Computed values

formula & symmetry & functional & Ga-site V_zz [×10²¹ V/m²] & EFG asymmetry parameter η at the Ga site & magnitude of C_Q(Ga) [MHz] & highest ν_NQR(Ga) [MHz] \\
\hline
Ga₂Co₄Ca₃ & C2/m & r2SCAN meta-GGA & 10.8 & 0.49 & 44.8 & 23.3 \\